First-principles data

Q: What does r2SCAN meta-GGA give for tetragonal Ge3 Si1 (space group No. 115) ((001) biaxial strain, ε = -3%)?
A: The perpendicular strain ε⊥ along the (001) normal is 2.061 %.

Task: estimate the DFT (PBEsol) result for cassiterite (tin(IV) oxide) ((001) biaxial strain, ε = +1.5%).
Answer: perpendicular strain ε⊥ along the (001) normal -1.003 %